Simulation summary

formula & symmetry & system & theory & result \\
\hline
rock salt ZrC & - & +1.12% [110]/[001] shear strain & PET-OMAD-S (machine-learned potential) & strain-induced change in total energy 0.515 meV/atom; shear stress τ 1.199 GPa \\
CSi$_{9}$ & #119 & - & MACE-MPA-0 (machine-learned potential) & bulk modulus 88 GPa \\
Ag$_{2}$BiTeI$_{3}$ & #6 & - & r²SCAN+rVV10 & magnetization M 0.00 Bohr magnetons per atom \\
KBeB$_{3}$N$_{4}$ & #187 & temperature: 300 & r²SCAN & max. principal κ$_{L}$ (300 K, BTE, r2SCAN) 26.42 W/(m K); isotope-pure κ$_{ph}$ at T = 300 K, averaged over directions (BTE, r2SCAN) 20.21 W/(m K); four-phonon scattering fraction for heat-carrying modes at 300 K from the Boltzmann transport equation with r2SCAN 16 %; phonon mean free path at which the normalized cumulative κ$_{L}$ reaches 0.5 (BTE with r2SCAN, T = 300 K) 19.8 nm \\